Within r²SCAN, a (103) slab of tetragonal ZrCuSiP (P4/nmm, #129) is found to have a work function Φ of 4.21 eV.
Within r²SCAN+rVV10, a (110) slab of cubic Y3NbO (Pm-3m, #221) is found to have a work function Φ of 3.02 eV.